MgTlInCl4 (space group Cm) | r2SCAN+SOC | unit cell volume: 379.0 Å³ | number of formula units Z: 2
SnSi7GeC (space group Cm, no. 8) | r2SCAN | unit cell volume: 385.2 Å³ | number of atoms in the cell: 20 | volume per atom: 19.26 Å³
K2I3Br (space group C2/m, no. 12) | r2SCAN | unit cell volume: 575.6 Å³ | number of formula units Z: 2 | volume per atom: 47.97 Å³
ScPtZn (space group P-62m, no. 189) | HSE06 | unit cell volume (Z = 3): 157.4 Å³ | volume per atom: 17.49 Å³
SrNi2Cu3 (space group P6/mmm, no. 191) | MS0 | unit cell volume (6 atoms): 88.28 Å³
Li2SiSe3 (space group Cmc21) | PBE | unit cell volume (24 atoms): 565.0 Å³
LaTi3SnSb3 (space group Fmmm, no. 69) | r2SCAN | unit cell volume (64 atoms): 1480 Å³
hexagonal Mn3Ge (space group P63/mmc) | r2SCAN | unit cell volume: 112.8 Å³ | number of formula units Z: 2
molybdenum dioxide (space group C2/m, no. 12) | MACE-MPA-0 (machine-learned potential) | unit cell volume (Z = 6): 235.6 Å³
zinc-blende SnC (space group F-43m) | r2SCAN-L | unit cell volume (8 atoms): 129.7 Å³ | volume per atom: 16.21 Å³
BaGa (space group Cmcm) | optB88-vdW | unit cell volume: 274.7 Å³ | number of atoms in the cell: 8
PtAuAg2 (space group P-6m2, no. 187) | SOGGA | unit cell volume (4 atoms): 63.74 Å³
Li2NbBiO6 (space group R3, no. 146) | MACE-MPA-0 (machine-learned potential) | unit cell volume (hexagonal axes): 748.8 Å³ | number of formula units Z: 6
BaCaAg4S4 (space group C2/m, no. 12) | AM05 | unit cell volume (20 atoms): 431.9 Å³ | volume per atom: 21.60 Å³
KAgSe (space group Cmcm, no. 63) | HSE12s | unit cell volume: 364.7 Å³ | number of atoms in the cell: 12
Ba6N2AsP (space group Fm-3m, no. 225) | r2SCAN | unit cell volume (Z = 4): 1256 Å³ | volume per atom: 31.40 Å³
Ga2AlAs3 (space group P3m1, no. 156) | LDA | unit cell volume: 133.5 Å³ | number of formula units Z: 1
PdNi2Al3 (space group P4/mmm, no. 123) | r2SCAN+rVV10 | unit cell volume: 74.93 Å³ | number of formula units Z: 1
KTlZrF6 (space group P-31c, no. 163) | r2SCAN | unit cell volume: 356.6 Å³ | number of atoms in the cell: 18 | volume per atom: 19.81 Å³
CsRbTeF4Br2 (space group I-4m2, no. 119) | r2SCAN | unit cell volume (18 atoms): 534.2 Å³
molybdenum phosphide (space group Cmcm, no. 63) | r2SCAN+SOC | unit cell volume (8 atoms): 112.0 Å³
CsGaSe2 (space group C2/c, no. 15) | r2SCAN | unit cell volume (Z = 4): 559.8 Å³ | volume per atom: 34.98 Å³
Cs3Na3As2 (space group R-3m, no. 166) | r2SCAN+rVV10 | unit cell volume (hexagonal axes): 949.9 Å³ | number of formula units Z: 3
YInSc2Ga2N6 (space group C2, no. 5) | PBE | unit cell volume: 284.3 Å³ | number of atoms in the cell: 24
cubic cesium perchlorate | PBE | unit cell volume: 535.9 Å³ | number of formula units Z: 4
GeSi3C4 (space group P3m1, no. 156) | r2SCAN | unit cell volume: 85.73 Å³ | number of atoms in the cell: 8
Ca2LaAlO (space group P4/mmm, no. 123) | TM | unit cell volume (Z = 1): 116.9 Å³
GdRuBe2B2 (space group Pbam, no. 55) | r2SCAN | unit cell volume (Z = 4): 271.7 Å³ | volume per atom: 11.32 Å³
CsAgPO4 (space group Cmme) | HSE06 | unit cell volume (28 atoms): 504.0 Å³
InAl4P5 (space group R3m) | PBEsol | unit cell volume (hexagonal axes): 641.7 Å³ | number of formula units Z: 3
Na3Mg2Ga9 (space group Immm, no. 71) | r2SCAN | unit cell volume: 553.0 Å³ | number of atoms in the cell: 28 | volume per atom: 19.75 Å³
fcc metallic lithium | MACE-MPA-0 (machine-learned potential) | unit cell volume (4 atoms): 79.98 Å³